First-principles data

Task: estimate the r²SCAN result for 2H-CuO₂Sc (P6₃/mmc).
Answer: vibrational entropy S_vib at T = 50 K 8.4 J/(mol K), vibrational entropy S_vib at T = 100 K 25.2 J/(mol K), vibrational entropy S_vib at T = 200 K 58.4 J/(mol K), vibrational entropy S_vib at T = 298 K 86.8 J/(mol K), vibrational entropy S_vib at T = 600 K 147.6 J/(mol K) and vibrational entropy S_vib at T = 1000 K 196.4 J/(mol K)

Q: What does r²SCAN give for tetragonal Cu₄IrY₅ (P4/mmm)?
A: The hull distance is 46 meV/atom, the atomisation energy per atom is 4.68 eV per atom, the DOS at E_F is 0.67 per eV per atom, the unrenormalised electronic heat capacity coefficient is 15.8 mJ/(mol K²), the volumetric mass density is 7.16 g/cc and the formation enthalpy with spin-orbit coupling is -0.348 eV per atom.

Task: estimate the r²SCAN result for tetragonal Co₂Ga₂Y (P4/nmm).
Answer: hull distance 146 meV/atom, atomisation energy per atom 4.17 eV per atom, DOS at E_F 0.69 per eV per atom, unrenormalised electronic heat capacity coefficient 8.15 mJ/(mol K²) and volumetric mass density 7.19 g/cc

Task: estimate the PBEsol+DMFT result for rhombohedral Hf₂Mo₃Nb (R3̄m).
Answer: Sommerfeld coefficient 9.186 mJ/(mol K²)